DFT results

rhombohedral FrBiTe2 in R-3m; r²SCAN+rVV10; mean Bader basin volume (Fr): 44.9 Å³; mean Bader basin volume (Bi): 27.1 Å³; mean Bader basin volume (Te): 46.5 Å³
tetragonal Ba2Pt4AuIn3 in P-4m2; DFT-r2SCAN; mean Bader basin volume (Ba): 25.6 Å³; mean Bader basin volume (Pt): 26.8 Å³; mean Bader basin volume (Au): 23.9 Å³; mean Bader basin volume (In): 19.5 Å³